| Crystal | Space group | Case | Functional | Remark | Result |
|---|---|---|---|---|---|
| Y3MnInS7 | P63 | at 300 K | r²SCAN | - | cutoff frequency for 50% of the phonon heat transport 37 cm^-1; cutoff frequency for 90% of the phonon heat transport 110 cm^-1 |
| Mn6NiPdN2 | No. 123 | - | r²SCAN | - | ε2 at 0.5 eV excluding the intraband (Drude) term 39; ε2 at 0.75 eV excluding the intraband (Drude) term 27; ε2 at 1 eV excluding the intraband (Drude) term 28; ε2 at 1.25 eV excluding the intraband (Drude) term 24; ε2 at 1.5 eV excluding the intraband (Drude) term 21; ε2 at 2 eV excluding the intraband (Drude) term 17 |
| TiTa6Ru2 | No. 12 | - | r²SCAN | - | B0 220 GPa |
| CrMoC2 | No. 187 | - | r²SCAN | - | elastic modulus C13 178.8 GPa; elastic modulus C33 853.7 GPa; elastic modulus C44 256.2 GPa; ν_VRH 0.223; aggregate compressional wave velocity VP 9.412 km/s; isotropic aggregate VS 5.623 km/s |
| AgInSiSe4 | I-4 | - | PBEsol | - | elastic modulus C13 26.94 GPa; elastic modulus C33 49.32 GPa; elastic modulus C44 24.46 GPa; ν_VRH 0.269 |
| Sc3Ni2Zn3 | No. 189 | - | r²SCAN | - | L* (CIELAB colour) 79; CIE 1976 a* coordinate 2; colour coordinate b* 2; C* (CIELAB color) 3 |
| KLaSiS4 | No. 4 | - | r2SCAN+rVV10 | without LO-TO splitting | highest Γ-point phonon frequency 565 cm^-1 |
| SrCu | No. 194 | - | r2SCAN+rVV10 | - | G 11.2 GPa; Young's modulus of elasticity 29.4 GPa; Poisson's ratio ν 0.31; mass density 4.10 g/cm^3; modulus of hydrostatic compression 25.2 GPa; A^U 1.2 |
| AgGeSeS2 | C2/m | +3% biaxial strain in the (001) plane | LDA | - | density of states N(E) averaged over approximately EF ± 0.2 eV 0.605 states/eV per atom |
| LaPd8In2 | No. 12 | - | r²SCAN | - | L* (CIELAB colour) 78; CIE 1976 a* coordinate 0.00; colour coordinate b* 3; C* (CIELAB color) 3 |
| CsHoZnTe3 | No. 63 | H_i center, at the chemical potential limit most favorable to the defect | r2SCAN+rVV10 with HSE06 band edges | further charges may be stable | formation energy for EF in the middle of the band gap 1.93 eV |
| Ba2ScAlTe5 | No. 36 | at 600 kelvin | r2SCAN+rVV10 | - | median group velocity of heat-carrying phonons along the direction of highest thermal conductivity 1.3 km/s; median phonon scattering time for heat-carrying modes in the direction of best heat conduction 4.2 ps |
| MgS(100)/ZnSe(110), fit 2 | - | - | r2SCAN+rVV10 | - | work of interfacial separation 0.268 J/m²; minimum distance across the interface d_min 2.43 angstrom; interfacial dipole energy -0.593 eV |
| CuRhAsO6 | No. 163 | at 600 kelvin | r²SCAN | - | cutoff frequency for 50% of the phonon heat transport in 100 nm grains 97 cm^-1; cutoff frequency for 90% of the phonon heat transport in 100 nm grains 277 cm^-1 |
| BiCo3O8 | No. 12 | - | r2SCAN+U | - | avg. Bader charge (Bi) 2.45 e; avg. Bader charge (Co) 1.61 e; avg. Bader charge (O) -0.91 e |
| C8H4F4N2O | No. 2 | - | r2SCAN+rVV10 | - | distance to the convex hull 274 meV per atom; E_coh 5.14 eV atom⁻¹; mass density 1.93 g/cm^3 |